formula; symmetry; method; result
As2TiV; Pmc21; r2SCAN meta-GGA; "volume of the unit cell 131.1 Å³; number of atoms in the cell 8; volume per atom 16.38 Å³"
Ag2Al3Cu3; R32; GGA-PBEsol; volume of the unit cell (hexagonal axes, Z = 3) 340.8 Å³
Hf2MoSb; P4/mmm; r2SCAN meta-GGA; "volume of the unit cell 79.28 Å³; number of atoms in the cell 4"
FrZnBi; P-6m2; r²SCAN+rVV10; volume of the unit cell (Z = 1) 117.6 Å³
MnPdTe4; C2/m; r²SCAN+rVV10; "volume of the unit cell 304.3 Å³; number of atoms in the cell 12"
AsB3InPSb2; I212121; r2SCAN meta-GGA; volume of the unit cell (32 atoms) 597.3 Å³
BrNZr; Pmmn; PBE+D3(BJ); "volume of the unit cell 128.3 Å³; number of atoms in the cell 6"
CuMg2; P-3m1; EAM (force field); "volume of the unit cell 115.5 Å³; number of formula units Z 2"